Calculated properties

Cd6Cs2Te7 (100) surface in P4_2nm by r2SCAN+rVV10 -> surface ionization energy 4.67 eV
AgFeO6Se2 (100) surface in Pna2_1, O termination above O, Se, O and Ag, from the bulk band edges by HSE06 -> surface ionization energy 9.85 eV
La2O5Zn2 (001) surface in Pnma, 2 O termination above 2 O, O and Zn, from the bulk band edges by r²SCAN -> surface ionization energy 4.40 eV
BiCl8Sb (101) surface in Pnma by r²SCAN -> surface ionization energy 8.26 eV
AgAsO6Sb (11-3) surface in C2/c, O termination above a half layer of Ag, AsO2 and O, from the bulk band edges by r²SCAN -> surface ionization energy 7.43 eV
Cu2LaO4 (111) surface in C2/c, Cu termination above O, from the bulk band edges by r²SCAN -> surface ionization energy 4.99 eV
Ba4SrSn5O15 in P4/mmm, (100) surface, ending in Sn5O10 over Ba4SrO5, from the bulk band edges by HSE06 -> surface ionization energy 6.45 eV
C18H16CdN14O2 (10-1) surface in P-1, 2 H termination above C, from the bulk band edges by HSE06 -> surface ionization energy 6.63 eV
Te2As2S, sheet, two layers, turned 180°, Te over S by sX-LDA -> ionization potential 5.23 eV
inverse perovskite Ba3OSi (100) surface by r2SCAN+rVV10 -> surface ionization energy 1.77 eV
Na3SbO4 in P2/c, (10-1) surface, ending in O over O and Na3Sb, from the bulk band edges by r²SCAN -> surface ionization energy 5.49 eV
MgB2C2 in Pnnm, (001) surface, 6.9 Å film by HSE06 -> surface ionization energy 5.35 eV
Li2TeO3 (lithium tellurite) in C2/c, (001) slab, Te termination above O, from the bulk band edges by HSE06 -> surface ionization energy 6.20 eV
Li3MnN3Sr (10-11) surface in R-3, Li termination above N, from the bulk band edges by r²SCAN -> surface ionization energy 2.03 eV
AuCl6CuRb2 (100) surface in I4/mmm, film thickness 10.5 Å by LDA -> surface ionization energy 6.08 eV
Cr2K2O8Sr (0001) surface in R-3m, K termination above 3 O, from the bulk band edges by HSE06 -> surface ionization energy 6.02 eV
BaNb2O6 (barium metaniobate) in Pbam, (100) slab by r2SCAN+rVV10 -> surface ionization energy 6.19 eV
Mg6S5Se (131) surface in C2/m, Mg6S5Se termination above Mg6S5Se, from the bulk band edges by r²SCAN -> surface ionization energy 5.45 eV
zeta-diniobium pentoxide (100) surface, O termination above Nb, from the bulk band edges by r²SCAN -> surface ionization energy 7.92 eV [measured: Nb2O5 (phase not stated): surface ionisation energy 7.79 eV]
IrAs3 in Im-3, (100) surface, ending in half a plane of As over As and Ir, from the bulk band edges by HSE06 -> surface ionization energy 4.75 eV
Be2N3P (010) surface in Cc by r²SCAN -> surface ionization energy 6.81 eV
PbS2Sn, (10-10)-oriented film, roughly 8 Å in thickness, a {211} face of the cubic parent, outermost lead substituted with mercury by N12-SX -> ionization potential 4.67 eV
Sr3Fe2O5 in Immm, (101) surface, ending in half a plane of O over FeO, O and Sr, from the bulk band edges by HSE06 -> surface ionization energy 4.79 eV
RuSSe (111) surface in P2_13, 3 Se termination above S, from the bulk band edges by HSE06 -> surface ionization energy 6.90 eV